Calculated properties

[r2SCAN+rVV10] LaSb3Te6 (P21/m), 121Sb Mössbauer spectrum: mean isomer shift against InSb = -5.94 mm/s
[r2SCAN+rVV10] InSb-IV (Cmcm), 121Sb Mössbauer spectrum: mean isomer shift against InSb = -1.33 mm/s